Computed values

CsGe2SbCl8 [P-1] was studied in r2SCAN+rVV10, where its formation energy relative to the convex hull equals 69 meV atom⁻¹, its cohesive energy (E$_{coh}$) equals 3.05 eV atom⁻¹, its density equals 3.06 g/cm3 and its energy of formation including the spin-orbit interaction equals -1.201 eV atom⁻¹.

BaAlSiH [P3m1] was studied in r2SCAN, where its formation energy relative to the convex hull equals 0.0 meV atom⁻¹, its cohesive energy (E$_{coh}$) equals 3.70 eV atom⁻¹ and its density equals 3.78 g/cm3.

K$_7$BaLu$_2$B$_{15}$O$_{30}$ [R32] was studied in r2SCAN, where its formation energy relative to the convex hull equals 4 meV atom⁻¹, its cohesive energy (E$_{coh}$) equals 6.27 eV atom⁻¹ and its density equals 3.07 g/cm3.

Within r2SCAN+rVV10, Rb4PoSe [P4/mmm] is found to have a formation energy relative to the convex hull of 19 meV atom⁻¹, a cohesive energy (E$_{coh}$) of 2.56 eV atom⁻¹, a density of 3.64 g/cm3 and an energy of formation including the spin-orbit interaction of -1.114 eV atom⁻¹.

Within r2SCAN+rVV10, CsTl$_2$SbBr$_6$ [R3] is found to have a formation energy relative to the convex hull of 87 meV atom⁻¹, a cohesive energy (E$_{coh}$) of 2.74 eV atom⁻¹, a density of 4.76 g/cm3 and an energy of formation including the spin-orbit interaction of -0.979 eV atom⁻¹.

KLi$_3$GeS$_4$ [P-1] was studied in r2SCAN, where its formation energy relative to the convex hull equals 1 meV atom⁻¹, its cohesive energy (E$_{coh}$) equals 3.60 eV atom⁻¹ and its density equals 2.25 g/cm3.

Li2Mg3GeSi [R3m] was studied in r2SCAN, where its formation energy relative to the convex hull equals 13 meV atom⁻¹, its cohesive energy (E$_{coh}$) equals 2.70 eV atom⁻¹ and its density equals 2.41 g/cm3.

BaPdF6 [R-3m] was studied in r2SCAN, where its formation energy relative to the convex hull equals 0.0 meV atom⁻¹, its cohesive energy (E$_{coh}$) equals 4.04 eV atom⁻¹ and its density equals 5.13 g/cm3.

PtGeSeS$_2$ [C2/m] was studied in r2SCAN+rVV10, where its formation energy relative to the convex hull equals 78 meV atom⁻¹, its cohesive energy (E$_{coh}$) equals 4.21 eV atom⁻¹, its density equals 6.04 g/cm3 and its energy of formation including the spin-orbit interaction equals -0.387 eV atom⁻¹.

K3SnGe2Br9 [P-3m1] was studied in r2SCAN+rVV10, where its formation energy relative to the convex hull equals 71 meV atom⁻¹, its cohesive energy (E$_{coh}$) equals 2.99 eV atom⁻¹, its density equals 3.57 g/cm3 and its energy of formation including the spin-orbit interaction equals -1.140 eV atom⁻¹.

Within r2SCAN+U, La$_2$CdCoO$_6$ [R-3] is found to have a formation energy relative to the convex hull of 46 meV atom⁻¹ and a density of 7.12 g/cm3.

Within r2SCAN+U, Na$_2$MgCoF$_7$ [Imma] is found to have a formation energy relative to the convex hull of 6 meV atom⁻¹ and a density of 3.25 g/cm3.

K$_3$Br$_2$F [Pnma] was studied in r2SCAN+rVV10, where its formation energy relative to the convex hull equals 46 meV atom⁻¹, its cohesive energy (E$_{coh}$) equals 3.36 eV atom⁻¹ and its density equals 2.72 g/cm3.

Fr$_2$KCrF$_6$ [Fm-3m] was studied in r2SCAN+U, where its formation energy relative to the convex hull equals 0.0 meV atom⁻¹, its density equals 5.74 g/cm3 and its energy of formation including the spin-orbit interaction equals -3.116 eV atom⁻¹.

Within r2SCAN, Cs$_2$Rb$_5$Au$_3$O$_2$ [I4/mmm] is found to have a formation energy relative to the convex hull of 12 meV atom⁻¹, a cohesive energy (E$_{coh}$) of 2.46 eV atom⁻¹, a density of 4.98 g/cm3 and an energy of formation including the spin-orbit interaction of -0.675 eV atom⁻¹.

Within r2SCAN+U, Ca$_2$Cu(PO$_4$)$_2$ [P-1] is found to have a formation energy relative to the convex hull of 0.0 meV atom⁻¹ and a density of 3.29 g/cm3.

C15H18N2O2 [P-1] was studied in r2SCAN+rVV10, where its formation energy relative to the convex hull equals 120 meV atom⁻¹, its cohesive energy (E$_{coh}$) equals 4.88 eV atom⁻¹ and its density equals 1.32 g/cm3.

Ga$_2$Te$_2$BrCl [Cm] was studied in r2SCAN+rVV10, where its formation energy relative to the convex hull equals 50 meV atom⁻¹, its cohesive energy (E$_{coh}$) equals 3.03 eV atom⁻¹, its density equals 4.46 g/cm3 and its energy of formation including the spin-orbit interaction equals -0.719 eV atom⁻¹.

PdTeO$_3$ [P2$_1$/m] was studied in r2SCAN+rVV10, where its formation energy relative to the convex hull equals 70 meV atom⁻¹, its cohesive energy (E$_{coh}$) equals 3.95 eV atom⁻¹, its density equals 6.19 g/cm3 and its energy of formation including the spin-orbit interaction equals -0.838 eV atom⁻¹.

langbeinite-type thallium cadmium sulfate was studied in r2SCAN, where its formation energy relative to the convex hull equals 0.0 meV atom⁻¹, its cohesive energy (E$_{coh}$) equals 4.08 eV atom⁻¹, its density equals 5.43 g/cm3 and its energy of formation including the spin-orbit interaction equals -1.462 eV atom⁻¹.

Within r2SCAN, CaSeF$_6$ [R-3] is found to have a formation energy relative to the convex hull of 114 meV atom⁻¹, a cohesive energy (E$_{coh}$) of 3.84 eV atom⁻¹ and a density of 3.13 g/cm3.

KMnVTe3 [P21/m] was studied in r2SCAN+rVV10, where its formation energy relative to the convex hull equals 37 meV atom⁻¹, its cohesive energy (E$_{coh}$) equals 3.57 eV atom⁻¹, its density equals 4.94 g/cm3 and its energy of formation including the spin-orbit interaction equals -0.755 eV atom⁻¹.

Within r2SCAN+rVV10, HgZnSeS [R3m] is found to have a formation energy relative to the convex hull of 84 meV atom⁻¹, a cohesive energy (E$_{coh}$) of 2.58 eV atom⁻¹, a density of 6.55 g/cm3 and an energy of formation including the spin-orbit interaction of -0.536 eV atom⁻¹.

TlPuO$_3$ [Fd-3m] was studied in r2SCAN, where its formation energy relative to the convex hull equals 115 meV atom⁻¹, its cohesive energy (E$_{coh}$) equals 5.10 eV atom⁻¹, its density equals 9.24 g/cm3 and its energy of formation including the spin-orbit interaction equals -2.365 eV atom⁻¹.